When WC-type ZrSe [P-6m2, no. 187] is calculated with r2SCAN, the conventional cell volume is 40.20 Å³ and the number of formula units Z is 1.

We ran r2SCAN on trigonal Hg2AuTaF6 [P-31m, no. 162] and found that its unit cell volume is 158.0 Å³ and its number of atoms in the cell is 10.

When orthorhombic Cd2CrO4 [Fmmm, no. 69] is calculated with PBEsol (remark: not the ground state), the volume of the conventional unit cell is 319.2 Å³, the number of atoms in the cell is 28 and the volume per atom is 11.40 Å³.

We ran r2SCAN on tetragonal Ta5Pd2H5 [I4mm, no. 107] and found that its volume of the unit cell is 255.6 Å³ and its number of formula units Z is 2.

We ran PBE on trigonal Co10NiCu [P3m1, no. 156] and found that its conventional cell volume (Z = 1) is 132.4 Å³.

When trigonal Pt3Ga5Sn [P3m1, no. 156] is calculated with r2SCAN, the unit cell volume (Z = 1) is 164.7 Å³.

When NdNbO4 [C2/c] is calculated with r2SCAN, the unit-cell volume (24 atoms) is 321.8 Å³ and the volume per atom is 13.41 Å³.

We ran r2SCAN on monoclinic Ba3Ag4Ge2 [C2/m, no. 12] and found that its unit-cell volume is 528.5 Å³ and its number of formula units Z is 2.

When orthorhombic LaCo2Pt3 [Cmmm, no. 65] is calculated with PBEsol, the unit cell volume is 200.0 Å³ and the number of atoms in the cell is 12.

When wurtzite GaN [P63mc] is calculated with r2SCAN, the cell volume V (4 atoms) is 45.72 Å³.

When HfTe [P-6m2] is calculated with OFR2, the conventional cell volume is 45.71 Å³, the number of atoms in the cell is 2 and the volume per atom is 22.86 Å³.

We ran HSE06 on ScGaAl2N4 [P2/m] and found that its unit cell volume is 74.43 Å³ and its number of formula units Z is 1.